Calculated properties

O3-type NaCrS2 (space group R-3m); DFT (r2SCAN); D_calc: 3.23 g cm⁻³; decomposition energy (negative if stable): -106 meV atom⁻¹; E_coh per atom: 3.89 eV atom⁻¹ [expt.: density = 3.3 g/cm³ (caswellsilverite, calculated from cell, X-ray)]
Sr2YbSbO6 (space group P21/c); DFT (r2SCAN); D_calc: 6.81 g cm⁻³; decomposition energy (negative if stable): -92 meV atom⁻¹; E_coh per atom: 5.37 eV atom⁻¹
Mg2Zr2C (space group P-3m1); DFT (r2SCAN); D_calc: 4.05 g cm⁻³; decomposition energy (negative if stable): -5 meV atom⁻¹; E_coh per atom: 4.93 eV atom⁻¹; DOS at EF: 0.51 per eV per atom
LiAs2F7 (space group Cm); r²SCAN+rVV10; D_calc: 3.41 g cm⁻³; decomposition energy (negative if stable): 57 meV atom⁻¹; E_coh per atom: 3.82 eV atom⁻¹
CuF2 (space group P21/c); DFT (r2SCAN); D_calc: 5.00 g cm⁻³; decomposition energy (negative if stable): 26 meV atom⁻¹; E_coh per atom: 3.69 eV atom⁻¹
Y2CuO2I3 (space group P2_1/m), no spin; r²SCAN+rVV10; D_calc: 5.48 g cm⁻³; E_coh per atom: 5.16 eV atom⁻¹
Sr2HgSnTe4 (space group P4/mmm); hybrid DFT (HSE06); D_calc: 6.10 g cm⁻³; decomposition energy (negative if stable): 123 meV atom⁻¹
Li2ZnSn5 (space group I-42d); DFT (r2SCAN); D_calc: 5.16 g cm⁻³; decomposition energy (negative if stable): 86 meV atom⁻¹; E_coh per atom: 2.73 eV atom⁻¹